{"formula": "tetragonal Rh2AuSi", "sg": "P4/mmm, no. 123", "xc": "DFT-r2SCAN", "E above hull [meV atom⁻¹]": 54, "cohesion energy [eV per atom]": 5.25, "electronic DOS g(EF) [per eV per atom]": 0.50, "Sommerfeld parameter γ from the bare DOS at EF [mJ/(mol K²)]": 4.72, "density ρ [g/cm3]": 12.63, "formation enthalpy with spin-orbit coupling [eV per atom]": -0.508}
{"formula": "monoclinic La8CoRh2Au", "sg": "P2/m, no. 10", "xc": "DFT-r2SCAN", "E above hull [meV atom⁻¹]": 84, "cohesion energy [eV per atom]": 4.61, "electronic DOS g(EF) [per eV per atom]": 0.78, "Sommerfeld parameter γ from the bare DOS at EF [mJ/(mol K²)]": 22.0, "density ρ [g/cm3]": 6.87, "formation enthalpy with spin-orbit coupling [eV per atom]": -0.411}
{"formula": "La2Cu4AgAl3", "sg": "P-4m2", "xc": "DFT-r2SCAN", "E above hull [meV atom⁻¹]": 84, "cohesion energy [eV per atom]": 4.02, "electronic DOS g(EF) [per eV per atom]": 0.65, "Sommerfeld parameter γ from the bare DOS at EF [mJ/(mol K²)]": 15.4, "density ρ [g/cm3]": 6.30}
{"formula": "orthorhombic CaZr2F11", "sg": "Ibam, no. 72", "xc": "DFT-r2SCAN", "E above hull [meV atom⁻¹]": 98, "cohesion energy [eV per atom]": 5.37, "electronic DOS g(EF) [per eV per atom]": 0.72, "Sommerfeld parameter γ from the bare DOS at EF [mJ/(mol K²)]": 23.8, "density ρ [g/cm3]": 3.39}
{"formula": "monoclinic Mg2Al", "sg": "C2/m, no. 12", "xc": "DFT-r2SCAN", "E above hull [meV atom⁻¹]": 53, "cohesion energy [eV per atom]": 2.30, "electronic DOS g(EF) [per eV per atom]": 0.39, "Sommerfeld parameter γ from the bare DOS at EF [mJ/(mol K²)]": 2.79, "density ρ [g/cm3]": 2.06}
{"formula": "Ta5Nb5Mo2", "sg": "C2/m", "xc": "DFT-r2SCAN", "E above hull [meV atom⁻¹]": 31, "cohesion energy [eV per atom]": 6.98, "electronic DOS g(EF) [per eV per atom]": 1.12, "Sommerfeld parameter γ from the bare DOS at EF [mJ/(mol K²)]": 31.6, "density ρ [g/cm3]": 12.3, "formation enthalpy with spin-orbit coupling [eV per atom]": -0.054}
{"formula": "monoclinic Ca2PdAs2", "sg": "C2/m, no. 12", "xc": "DFT-r2SCAN", "E above hull [meV atom⁻¹]": 53, "cohesion energy [eV per atom]": 3.90, "electronic DOS g(EF) [per eV per atom]": 0.21, "Sommerfeld parameter γ from the bare DOS at EF [mJ/(mol K²)]": 2.50, "density ρ [g/cm3]": 5.00}
{"formula": "monoclinic NiCu3", "sg": "P2/m, no. 10", "xc": "DFT-r2SCAN", "E above hull [meV atom⁻¹]": 68, "cohesion energy [eV per atom]": 4.02, "electronic DOS g(EF) [per eV per atom]": 0.47, "Sommerfeld parameter γ from the bare DOS at EF [mJ/(mol K²)]": 4.44, "density ρ [g/cm3]": 9.26}
{"formula": "tetragonal Lu2Au2Sn", "sg": "P42/mnm, no. 136", "xc": "DFT-r2SCAN", "E above hull [meV atom⁻¹]": 38, "cohesion energy [eV per atom]": 4.62, "electronic DOS g(EF) [per eV per atom]": 0.26, "Sommerfeld parameter γ from the bare DOS at EF [mJ/(mol K²)]": 3.05, "density ρ [g/cm3]": 13.01, "formation enthalpy with spin-orbit coupling [eV per atom]": -0.893}
{"formula": "tetragonal Pd12GaSb3", "sg": "P4/mmm, no. 123", "xc": "DFT-r2SCAN", "E above hull [meV atom⁻¹]": 48, "cohesion energy [eV per atom]": 4.13, "electronic DOS g(EF) [per eV per atom]": 0.46, "Sommerfeld parameter γ from the bare DOS at EF [mJ/(mol K²)]": 17.4, "density ρ [g/cm3]": 11.21, "formation enthalpy with spin-orbit coupling [eV per atom]": -0.394}
{"formula": "SrNiSn", "sg": "P4/nmm", "xc": "DFT-r2SCAN", "E above hull [meV atom⁻¹]": 90, "cohesion energy [eV per atom]": 3.68, "electronic DOS g(EF) [per eV per atom]": 0.83, "Sommerfeld parameter γ from the bare DOS at EF [mJ/(mol K²)]": 5.88, "density ρ [g/cm3]": 5.85, "formation enthalpy with spin-orbit coupling [eV per atom]": -0.441}
{"formula": "hexagonal Mg3Ru2CuSn3", "sg": "P-62m, no. 189", "xc": "DFT-r2SCAN", "E above hull [meV atom⁻¹]": 93, "cohesion energy [eV per atom]": 3.60, "electronic DOS g(EF) [per eV per atom]": 0.41, "Sommerfeld parameter γ from the bare DOS at EF [mJ/(mol K²)]": 8.73, "density ρ [g/cm3]": 7.36, "formation enthalpy with spin-orbit coupling [eV per atom]": -0.112}
{"formula": "tetragonal TiAl8", "sg": "I4/mmm, no. 139", "xc": "DFT-r2SCAN", "E above hull [meV atom⁻¹]": 95, "cohesion energy [eV per atom]": 3.81, "electronic DOS g(EF) [per eV per atom]": 0.60, "Sommerfeld parameter γ from the bare DOS at EF [mJ/(mol K²)]": 12.69, "density ρ [g/cm3]": 3.05}
{"formula": "monoclinic Y4CuSe2S", "sg": "P2/m, no. 10", "xc": "DFT-r2SCAN", "E above hull [meV atom⁻¹]": 31, "cohesion energy [eV per atom]": 5.19, "electronic DOS g(EF) [per eV per atom]": 0.61, "Sommerfeld parameter γ from the bare DOS at EF [mJ/(mol K²)]": 11.60, "density ρ [g/cm3]": 5.45}
{"formula": "orthorhombic Ca2Ni3", "sg": "Cmce, no. 64", "xc": "DFT-r2SCAN", "E above hull [meV atom⁻¹]": 9, "cohesion energy [eV per atom]": 3.73, "electronic DOS g(EF) [per eV per atom]": 0.49, "Sommerfeld parameter γ from the bare DOS at EF [mJ/(mol K²)]": 5.75, "density ρ [g/cm3]": 4.80}
{"formula": "rhombohedral Ba6IrPt2Au", "sg": "R3, no. 146", "xc": "DFT-r2SCAN", "E above hull [meV atom⁻¹]": 83, "cohesion energy [eV per atom]": 3.99, "electronic DOS g(EF) [per eV per atom]": 0.55, "Sommerfeld parameter γ from the bare DOS at EF [mJ/(mol K²)]": 13.0, "density ρ [g/cm3]": 6.75, "formation enthalpy with spin-orbit coupling [eV per atom]": -0.520}